| Formula | Symmetry | Case | Method | Remark | Result |
|---|---|---|---|---|---|
| Cs2VAs2 | Ibam | - | r2SCAN+rVV10 | - | electron density of states mass 0.95 m_e; effective density of conduction states at 300 K 2.3e+19 per cm³; distance to the next conduction band of its spin 0.71 eV; hole mass 0.26 m_e; hole density of states mass 2.1 m_e; effective density of valence states at 300 K 7.5e+19 per cm³ |
| TaV4Mo | Cmmm | - | PET-OMat-S (machine-learned potential) | - | energy of formation 0.0 eV/atom |
| W2NiB2 | Immm | holes | r2SCAN+SOC | The undoped crystal's own electrons and holes change the coefficient by 10 μV/K or more up to 10²¹ per cm³ at 300 K, up to 10²¹ at 600 K and up to 10²¹ at 900 K, and the second set's often at heavier doping and lower temperature too. Those values hang on the overlap, and on giving electrons and holes the same relaxation time. r2SCAN can close a real gap. HSE06 gives these bands no gap | highest power factor over relaxation time (300 K) 3.6 ×10¹⁰ W/(m K² s); highest power factor over relaxation time (600 K) 11 ×10¹⁰ W/(m K² s); highest power factor over relaxation time (900 K) 14 ×10¹⁰ W/(m K² s) |
| C5H4LiNO3S | P-1 | - | r2SCAN+rVV10 | - | elastic constant (C11) 52.9 GPa; elastic constant (C12) 12.9 GPa; elastic constant (C13) 20.1 GPa; elastic constant (C22) 25.9 GPa; elastic constant (C23) 13.4 GPa; elastic constant (C33) 24.3 GPa |
| Ag2NCl3 | C2/m | - | r2SCAN+rVV10 | - | field gradient Vzz (N) -10.5 ×10²¹ V/m²; field gradient's asymmetry (N) 0.00; quadrupole coupling size (N) 5.18 MHz; highest NQR line (N) 3.89 MHz |
| Si3C4 | Pbam | - | r2SCAN+rVV10 | - | least plasma energy over polarisations 0.03 eV; ratio of the second-greatest to the greatest of the three principal plasma energies 0.51; share of sunlight that a flat surface absorbs 78 %; transmittance of daylight through a film 10 nm thick 88 %; plasmonic quality −ε1/ε2 at 1064 nm 0.00; reflectance at 1064 nm 32 % |
| HgI3 | C2 | - | r2SCAN+rVV10 | - | theoretical least direct gap 1.94 eV; theoretical band gap with spin-orbit coupling 1.56 eV |
| Hf2CS MAX phase | P6_3/mmc | - | DFT (LDA) | doubtful: it includes the strain energy of another functional's geometry | energy of formation -1.6 eV/atom |
| Mo6CoCu | Pm-3 | - | HISS | - | density of states within about 0.2 eV of the Fermi level 0.591 states/eV per atom; spin polarisation near the Fermi level 5.54 % |
| RbScO2 | P6_3/mmc | - | CAM-B3LYP | - | theoretical band gap 8.3 eV |
| BaCdBi2 | I4/mmm | - | r2SCAN+rVV10, with independent particles | - | film's extinction coefficient k at 193 nm 1.82; film's refractive index n at 193 nm 0.84 |
| SnAs3 | Pmm2 | - | DFT-r2SCAN | - | plasma frequency 6.00 eV; rms Fermi velocity 10.1 ×10⁵ m/s; resistivity times mean free path 15.1 ×10⁻¹⁶ Ω m²; lowest plasma frequency 3.48 eV; highest plasma frequency 8.92 eV; resistivity times mean free path along best axis 7.61 ×10⁻¹⁶ Ω m² |